First-principles data

When RbK2Na3Br6 (C2/m, no. 12) is calculated with r2SCAN+rVV10, the convex hull distance ΔE<sub>hull</sub> is 21 meV/atom, the cohesive energy is 3.12 eV per atom and the theoretical density is 3.20 g/cm3.
We ran r2SCAN+U on Er<sub>5</sub>V<sub>2</sub>O<sub>12</sub> (P-1, triclinic) and found that its avg. spin mag. moment per V (own + induced) is 0.50 μ_B.
We ran r2SCAN+rVV10 on Cr<sub>3</sub>C<sub>2</sub>(001) on La<sub>2</sub>TiO<sub>5</sub>(100) and found that its closest atomic contact across the interface is 1.78 angstrom and its interface dipole potential step ΔV is 2.15 eV.
When Rb<sub>2</sub>YNpS<sub>4</sub> (P2/m, monoclinic) is calculated with r2SCAN+rVV10, the E(VB) − E(VB−1) in the spin channel of the valence-band maximum is 0.00 eV.
We ran r2SCAN with HSE06 band edges on the Sn<sub>3</sub>Hf–amorphous ZrO<sub>2</sub> interface (remark: a learned potential made the glass; doubtful) and found that its p-type Schottky barrier height is 3.962 eV.
We ran LDA on a (11-20) film of MgCd2HgTe4 (about 9 Å thick) and found that its E<sub>vac</sub> − E<sub>CBM</sub> is 4.21 eV.
We ran HSE06+D3 on Te (P3<sub>2</sub>21, trigonal) and found that its theoretical density is 5.515 g/cm3, its nearest-neighbor distance averaged over all atoms is 2.735 angstrom, its unit-cell edge length a is 8.544 angstrom, its unit cell dimension c is 5.470 angstrom and its average distance from the Te site to its 2 nearest neighbors is 2.735 angstrom. Measurements on Te (rhombohedral, P3121) find a density of 6.232 g/cm³.
We ran r²SCAN on the (100) surface of wilkmanite (Ni<sub>3</sub>Se<sub>4</sub>) (C2/m, monoclinic) (Ni-terminated, with Se beneath) and found that its local moment on the nickel atoms nearest the surface is 0.64 μ_B.
When InSb (I4/m) is calculated with HSE, the formation enthalpy is 0.05 eV per atom. As measured, InSb (cubic, F-43m) has a formation enthalpy of -30.5 kJ/mol (298 K).
When Ir<sub>3</sub>Ga (I4/mmm, tetragonal) is calculated with r²SCAN, the electronic density of states N(E<sub>F</sub>) with SO coupling is 0.54 per eV per atom.
When AlVO<sub>3</sub> (Pnma, orthorhombic) is calculated with r2SCAN+U, the B<sub>0</sub> is 241 GPa.
When NaSb<sub>2</sub>F<sub>7</sub>·H<sub>2</sub>O (P2<sub>1</sub>/c, monoclinic) is calculated with r²SCAN, the average volume per atom is 13.1 Å3/atom.
When FeNi<sub>2</sub>ZnN (P4/mmm, tetragonal) is calculated with SevenNet-l3i5 (machine-learned potential), the B<sub>0</sub> is 202 GPa.
We ran HSE on Na5IrO6 (C2/m) and found that its largest sphere-integrated Ir moment magnitude is 0.84 μ_B and its largest sphere-integrated O moment magnitude is 0.21 μ_B.
We ran AM05 on BaSr<sub>3</sub>Mg<sub>2</sub>As<sub>4</sub> (Cm, monoclinic) (+1.5% [001] uniaxial strain, lateral dimensions fixed) and found that its theoretical E<sub>g</sub> (direct) is 0.909 eV.
When TlH<sub>3</sub>F<sub>4</sub> (R-3c, rhombohedral) is calculated with r²SCAN, the convex hull distance ΔE<sub>hull</sub> is 0.0 meV/atom, the cohesive energy is 3.35 eV per atom, the theoretical density is 4.54 g/cm3 and the formation energy with SOC is -1.744 eV per atom.